Simulation summary

The 119Sn Mössbauer spectrum of Ti12Sn3Bi (Pmmm) was studied in r²SCAN, where its average Mössbauer isomer shift (IS) referenced to CaSnO₃ or SnO₂ equals 1.47 mm/s.
Sn-119 Moessbauer spectrometry of Sn₄BiSbTe₂ (P2/m, No. 10) was studied in r2SCAN+rVV10, where its average Mössbauer isomer shift (IS) referenced to CaSnO₃ or SnO₂ equals 2.91 mm/s.
Sn-119 Moessbauer spectrometry of Sr₂MgRh₄Sn₃ (P-4m2, No. 115) was studied in r²SCAN, where its average Mössbauer isomer shift (IS) referenced to CaSnO₃ or SnO₂ equals 1.71 mm/s.
Sn-119 Moessbauer spectrometry of Sr₂RhPtSn₄ (Amm2, No. 38) was studied in r²SCAN, where its average Mössbauer isomer shift (IS) referenced to CaSnO₃ or SnO₂ equals 2.00 mm/s.
Sn-119 Moessbauer spectrometry of Y₂NiSn₂ (C2/m, No. 12) was studied in r²SCAN, where its average Mössbauer isomer shift (IS) referenced to CaSnO₃ or SnO₂ equals 1.76 mm/s.